{"compound": "Pb3Ni2O4(PO4)2", "space_group": "C2/m", "method": "r2SCAN+U", "cell volume [Å³]": 1001, "number of atoms in the cell": 76}